DFT results

At the r²SCAN with spin–orbit coupling level, holes in KB₂₁H₁₈ in C2, monoclinic (remark: The holes are so heavy that they may hop rather than move in bands, which the calculation assumes) shows a Seebeck coefficient at 600 K (doping 1e+18 per cm³) of 806 μV/K, a Seebeck coefficient at 600 K (doping 1e+19 per cm³) of 607 μV/K, a Seebeck coefficient at 600 K (doping 1e+20 per cm³) of 409 μV/K and a Seebeck coefficient at 600 K (doping 1e+21 per cm³) of 212 μV/K.
According to r²SCAN with spin–orbit coupling, electrons in Pb₂C₂O₄Cl₂ in C2/m, monoclinic has a Seebeck coefficient at 600 K (doping 1e+18 per cm³) of -758 μV/K, a Seebeck coefficient at 600 K (doping 1e+19 per cm³) of -560 μV/K, a Seebeck coefficient at 600 K (doping 1e+20 per cm³) of -362 μV/K and a Seebeck coefficient at 600 K (doping 1e+21 per cm³) of -166 μV/K.
At the HSE06 with spin–orbit coupling level, holes in CaB2S3O13 in P21/m (remark: The holes are so heavy that they may hop rather than move in bands, which the calculation assumes) shows a Seebeck coefficient at 600 K (doping 1e+18 per cm³) of 814 μV/K, a Seebeck coefficient at 600 K (doping 1e+19 per cm³) of 615 μV/K, a Seebeck coefficient at 600 K (doping 1e+20 per cm³) of 417 μV/K and a Seebeck coefficient at 600 K (doping 1e+21 per cm³) of 221 μV/K.
According to HSE06 with spin–orbit coupling, holes in VTiAgO₅ in C2/c, monoclinic (remark: The holes are so heavy that they may hop rather than move in bands, which the calculation assumes) has a Seebeck coefficient at 600 K (doping 1e+18 per cm³) of 795 μV/K, a Seebeck coefficient at 600 K (doping 1e+19 per cm³) of 596 μV/K, a Seebeck coefficient at 600 K (doping 1e+20 per cm³) of 398 μV/K and a Seebeck coefficient at 600 K (doping 1e+21 per cm³) of 195 μV/K.